Formula; Symmetry; Functional; Result
K2Li2PbO4; C2/m; SevenNet-l3i5 (machine-learned potential); "unit cell volume 255.6 Å³; number of atoms in the cell 18"
Bi2MoO6; P21/c; HSE06; "unit cell volume (Z = 16) 2228 Å³; volume per atom 15.47 Å³"